[r²SCAN] monoclinic In20Ni11Tb4 (C2/m): electronic DOS at the Fermi energy = 0.38 per eV per atom
[r²SCAN] orthorhombic BHf4N2 (Cmcm): electronic DOS at the Fermi energy = 0.28 per eV per atom
[r²SCAN] pyrite-type RhTe2: electronic DOS at the Fermi energy = 0.66 per eV per atom
[r²SCAN] CuAg2Au9 (P4/mmm): electronic DOS at the Fermi energy = 0.27 per eV per atom